Computed values

HSE06 hybrid DFT predicts that ScTiN in P3m1 has a unit cell volume of 41.86 Å³ and a number of formula units Z of 1. SevenNet-l3i5 (machine-learned potential) predicts that TaNbO5 in P2_1/m has a unit cell volume of 201.7 Å³ and a number of atoms in the cell of 14. DFT-LDA predicts that wurtzite germanium carbide in P6_3mc has a unit-cell volume of 46.82 Å³ and a number of atoms in the cell of 4. PET-MAD-S 1.6 (machine-learned potential) gives SnSiO4 in F-43m a cell volume V (24 atoms) of 532.1 Å³. r2SCAN+U predicts that YFeW2O8 in P-1 has a cell volume of 288.5 Å³, a number of formula units Z of 2 and a volume per atom of 12.02 Å³. DFT (PBEsol) predicts that KLaTe2 in R-3m has a volume of the conventional unit cell (hexagonal axes) of 452.2 Å³, a number of formula units Z of 3 and a volume per atom of 37.68 Å³. BEEF-vdW gives HfZrCo2Cd in C2 a unit cell volume (Z = 2) of 170.7 Å³ and a volume per atom of 17.07 Å³. HISS gives TiRh2 in P2/m a conventional cell volume (Z = 2) of 83.54 Å³. HSE06 hybrid DFT gives Mg3GeN in Pm-3m a cell volume (Z = 1) of 76.39 Å³. r2SCAN meta-GGA predicts that K2NaCu3As2 in R3m has a volume of the conventional unit cell (hexagonal axes, Z = 3) of 543.4 Å³. r2SCAN+U predicts that KNpSn2Cl8 in P-1 has a unit-cell volume of 387.5 Å³ and a number of atoms in the cell of 12. r2SCAN meta-GGA predicts that CeBN2 in P-1 has a unit cell volume of 294.5 Å³ and a number of atoms in the cell of 24. WC gives TlGaTeSe in Ima2 a volume of the unit cell of 448.6 Å³, a number of atoms in the cell of 16 and a volume per atom of 28.04 Å³. PET-MAD-S 1.6 (machine-learned potential) predicts that AgZn2AlSe2S2 in Fmm2 has a conventional cell volume (32 atoms) of 703.0 Å³. DFT-LDA gives rock-salt SnSe in Fm-3m a volume of the conventional unit cell of 204.5 Å³ and a number of formula units Z of 4. AM05 gives Ge (germanium) a unit cell volume (8 atoms) of 185.8 Å³. MACE-MPA-0 (machine-learned potential) gives TiAgAl in P6_3/mmc a unit cell volume of 99.77 Å³ and a number of formula units Z of 2. DFT (PBEsol) predicts that Sn2SSe2Te in Imm2 has a cell volume of 648.2 Å³, a number of formula units Z of 4 and a volume per atom of 27.01 Å³. SevenNet-l3i5 (machine-learned potential) predicts that LaCuSeSO8 in P3m1 has a volume of the conventional unit cell (12 atoms) of 174.3 Å³. LDA+U predicts that CaMgAsCl in R-3m has a cell volume (hexagonal axes) of 546.9 Å³, a number of atoms in the cell of 24 and a volume per atom of 22.79 Å³. r2SCAN meta-GGA gives Mn2Ru5 in C2/c a volume of the unit cell of 376.0 Å³ and a number of formula units Z of 4. r2SCAN meta-GGA predicts that α-diarsenic tritelluride in C2/m has a cell volume V of 615.4 Å³ and a number of formula units Z of 4. GFN1-xTB (tight binding) predicts that Al4PAs3 in Cm has a volume of the conventional unit cell of 344.7 Å³ and a number of atoms in the cell of 16. PET-OMat-S (machine-learned potential) predicts that ScAlO3 (scandium orthoaluminate) in R32 has a unit-cell volume (hexagonal axes, Z = 6) of 310.0 Å³ and a volume per atom of 10.33 Å³. r2SCAN meta-GGA predicts that NbCoSi in R-3m has a cell volume V (hexagonal axes) of 271.9 Å³ and a number of formula units Z of 6. r2SCAN meta-GGA predicts that calcite-type iron(III) borate has a unit-cell volume (hexagonal axes) of 268.2 Å³ and a number of formula units Z of 6. DFT (PBEsol) predicts that LaCo2BSi in I4mm has a unit cell volume of 143.6 Å³ and a number of formula units Z of 2. r2SCAN+rVV10 gives HfS2 (hafnium(IV) sulfide) in R-3m a unit-cell volume (hexagonal axes) of 221.0 Å³, a number of atoms in the cell of 9 and a volume per atom of 24.56 Å³. DFT (PBEsol) predicts that SnHf3O8 in Immm has a volume of the unit cell of 298.4 Å³ and a number of formula units Z of 2. HSE06 hybrid DFT predicts that ZrIrAl in P-62m has a unit cell volume (9 atoms) of 154.4 Å³. PET-OMat-S (machine-learned potential) predicts that InI in Cmcm has a conventional cell volume of 312.5 Å³ and a number of formula units Z of 4. r2SCAN meta-GGA predicts that TlCu3Se2 in C2/m has a cell volume V (Z = 4) of 472.1 Å³.